WIrO4 [Cmmm] / DFT-PBEsol / unit-cell volume (Z = 2) 131.9 Å³
La2Ge2S [R-3m] / r2SCAN+rVV10 / unit cell volume (hexagonal axes, 15 atoms) 367.5 Å³
sodium aluminum phosphide (Na3AlP2) [Ibam] / DFT-r2SCAN / cell volume 535.0 Å³ / number of atoms in the cell 24
normal spinel Mg2TiO4 / DFT-PBEsol / cell volume (56 atoms) 587.9 Å³
potassium indium fluoride (K3InF4) [R3m] / PET-MAD-S 1.6+D3(BJ) (machine-learned potential) / unit cell volume (hexagonal axes, Z = 3) 463.8 Å³ / volume per atom 19.33 Å³
Zn2STe [R3m] / AM05 / unit cell volume (hexagonal axes) 282.9 Å³ / number of formula units Z 3 / volume per atom 23.58 Å³
strontium nickel arsenide (SrNi2As2) [I4/mmm] / SevenNet-l3i5 (machine-learned potential) / unit cell volume 180.3 Å³ / number of atoms in the cell 10 / volume per atom 18.03 Å³
CaU3Ti8O24 [P-1] / r2SCAN+U / volume of the unit cell 446.4 Å³ / number of formula units Z 1
hafnium titanium niobium oxide (Hf2TiNbO) [P4/mmm] / DFT-r2SCAN / conventional cell volume 82.25 Å³ / number of atoms in the cell 5 / volume per atom 16.45 Å³
W-Mn compound WMn [P4/mmm] / PET-OMat-S (machine-learned potential) / volume of the unit cell (Z = 1) 27.00 Å³
CoCl2·2H2O [Immm] / DFT-r2SCAN / unit cell volume (Z = 2) 207.4 Å³
HgSbS2Cl [Pnma] / DFT-PBE / cell volume V 508.6 Å³ / number of formula units Z 4
Mn3Si [I4/mmm] / r2SCAN+rVV10 / volume of the unit cell 95.28 Å³ / number of atoms in the cell 8
francium sodium bromide (Fr2Na3Br5) [C2/m] / DFT-r2SCAN / unit cell volume (20 atoms) 725.0 Å³
In2Al2NAs3 [Pmm2] / DFT-PBEsol / unit cell volume (Z = 1) 172.3 Å³ / volume per atom 21.53 Å³
Al5P4Sb [R3m] / GFN1-xTB (tight binding) / unit cell volume (hexagonal axes) 661.1 Å³ / number of formula units Z 3 / volume per atom 22.04 Å³
terbium manganese oxide (TbMnO3) [Pnma] / LAK / unit cell volume (Z = 4) 234.6 Å³
rubidium hafnium bromide (Rb2HfBr6) [Fm-3m] / DFT-PBE / conventional cell volume (Z = 4) 1325 Å³
Ta-Nb-Ni compound Ta2Nb3Ni [R-3m] / DFT-PBEsol / volume of the unit cell (hexagonal axes) 301.6 Å³ / number of formula units Z 3
MgP2O6 [C2/m] / DFT-PBEsol / unit-cell volume 207.0 Å³ / number of formula units Z 2
Zn2MoO4(SeO3) [P21] / AM05 / volume of the conventional unit cell (22 atoms) 315.0 Å³ / volume per atom 14.32 Å³
Mg-Ru compound MgRu [C2] / DFT-r2SCAN / conventional cell volume 635.2 Å³ / number of atoms in the cell 40 / volume per atom 15.88 Å³
thallium barium indium iodide (Tl3BaInI6) [R3c] / r2SCAN+rVV10 / volume of the unit cell (hexagonal axes) 2813 Å³ / number of atoms in the cell 66 / volume per atom 42.62 Å³
MoTiC2 [P3m1] / DFT-r2SCAN / unit cell volume 94.34 Å³ / number of formula units Z 2
Na2C6O [P-3m1] / r2SCAN+rVV10 / volume of the unit cell 108.0 Å³ / number of formula units Z 1
ordered In0.2Ga0.8P [Imm2] / PET-MAD-S 1.6+D3(BJ) (machine-learned potential) / unit cell volume (20 atoms) 418.5 Å³
Ag-In compound AgIn [P-3m1] / DFT-r2SCAN / unit cell volume (Z = 2) 84.85 Å³
lead magnesium rhenium oxide (Pb2MgReO6) [Fm-3m] / DFT-r2SCAN / volume of the conventional unit cell (40 atoms) 502.0 Å³ / volume per atom 12.55 Å³
Cd6Se3Te2S [P31m] / Stillinger-Weber (force field) / volume of the unit cell 349.5 Å³ / number of formula units Z 1
Al5InP2As3Sb [Pmm2] / DFT-r2SCAN / unit-cell volume 286.3 Å³ / number of atoms in the cell 12
AlB2-type YB2 [P6/mmm] / DFT-PBE / unit cell volume (Z = 1) 36.25 Å³ / volume per atom 12.08 Å³
Hf-Ni-Pt-In compound Hf3Ni3Pt9In [P-6m2] / DFT-r2SCAN / unit cell volume (16 atoms) 245.6 Å³